{"formula": "HgZnBeTe3 (mercury zinc beryllium telluride)", "sg": "C222_1", "xc": "an optimally tuned hybrid (PBE-based)", "tuned fraction of short-range exact exchange [%]": 31.2, "quadratic spread of the Wannier function used to tune the functional [Å²]": 4.05}